First-principles data

Ag₂ZnSnSe₃Te (Cm, No. 8) | N12 | volume of the conventional unit cell (Z = 2) 438.0 Å³ | volume per atom 27.38 Å³
scandium tin tantalum oxide ScSn₂TaO₆ (Pmm2, No. 25) | DFT-PBE | unit cell volume 144.3 Å³ | number of atoms in the cell 10
MgZnTe₂O₈ (P2, No. 3) | PET-OMat-S (machine-learned potential) | conventional cell volume 139.0 Å³ | number of formula units Z 1
Sn₄TiSSe₉ (P3m1, No. 156) | r2SCAN+rVV10 | cell volume (15 atoms) 379.2 Å³ | volume per atom 25.28 Å³
gallium aluminum phosphide GaAlP₂ (P-4m2, No. 115) | DFT (r2SCAN) | unit cell volume 81.68 Å³ | number of formula units Z 1 | volume per atom 20.42 Å³
KMgAs (P4/nmm) | DFT (r2SCAN) | cell volume V (6 atoms) 160.6 Å³
Ba₃BPO₃ (P6₃/mmc, No. 194) | PET-MAD-S 1.6+D3(BJ) (machine-learned potential) | unit cell volume (16 atoms) 352.8 Å³
Rb2PbPBr (Cmmm) | DFT (r2SCAN) | unit cell volume (Z = 2) 390.0 Å³
intermetallic CaSn₈ (R-3m, No. 166) | DFT (r2SCAN) | unit cell volume (hexagonal axes, Z = 3) 922.0 Å³
YScAl2N4 (P2/m) | PET-OMat-S (machine-learned potential) | volume of the unit cell (8 atoms) 86.25 Å³
neptunium ruthenium silicide NpRu₂Si₂ (I4/mmm, No. 139) | DFT (r2SCAN) | cell volume V 167.8 Å³ | number of formula units Z 2
h-YMnO₃ (P6₃cm, No. 185) | PBE0 | volume of the conventional unit cell (Z = 6) 369.9 Å³
magnesium vanadium oxide Mg₃V₂O₈ (Cmce, No. 64) | r2SCAN+rVV10 | cell volume V (52 atoms) 566.3 Å³
intermetallic Zr₃Ag₂AuAl₃ (P-62m, No. 189) | DFT-PBEsol | unit cell volume (Z = 1) 164.3 Å³ | volume per atom 18.26 Å³
Cu₃PTe₄ (P-43m, No. 215) | DFT-PBEsol | unit-cell volume 200.5 Å³ | number of formula units Z 1
InAlTeS (P3m1, No. 156) | optB86b-vdW | unit cell volume 114.4 Å³ | number of atoms in the cell 4 | volume per atom 28.61 Å³
Cd3Sn3S4Se2 (C2/m) | DFT-PBEsol | unit cell volume 544.8 Å³ | number of formula units Z 2
Na₂Au₂TeSe (P4mm, No. 99) | DFT (r2SCAN) | volume of the unit cell 139.8 Å³ | number of formula units Z 1
GaScAl2N4 (Pm) | PET-OMat-S (machine-learned potential) | unit cell volume 94.68 Å³ | number of formula units Z 1
In₃P₂N (I-4m2, No. 119) | PET-OMat-S (machine-learned potential) | volume of the unit cell (Z = 2) 270.4 Å³
intermetallic La₂InCu (Fm-3m, No. 225) | MACE-MPA-0 (machine-learned potential) | unit cell volume 452.0 Å³ | number of atoms in the cell 16
Fe2N (P-1) | DFT (r2SCAN) | unit cell volume 122.6 Å³ | number of formula units Z 4
magnesium zirconium oxide Mg₂ZrO₄ (Imma, No. 74) | rigid-ion Morse (force field) | unit cell volume 336.5 Å³ | number of atoms in the cell 28
intermetallic NbAl (Fd-3m, No. 227) | r2SCAN+D3(BJ)-ATM | cell volume 264.1 Å³ | number of atoms in the cell 16